First-principles data

Q: What does DFT (PBEsol) give for V6CSb2Te2 in R-3m?
A: The calculated density is 7.46 g/cc, the energy above the convex hull of competing phases is 138 meV/atom and the electronic density of states at the Fermi level N(EF) is 0.72 per eV per atom.

Q: What does r²SCAN+rVV10 give for SnSe2 in R-3m?
A: The calculated density is 5.72 g/cc, the energy above the convex hull of competing phases is 6 meV/atom and the E_coh is 3.39 eV/atom.
In experiments on SnSe2 (P-3m1), the cohesive energy is 3.03 eV per atom (heats of formation). In experiments on SnSe2 (trigonal, P-3m1), the density is 6.01 g/cm³.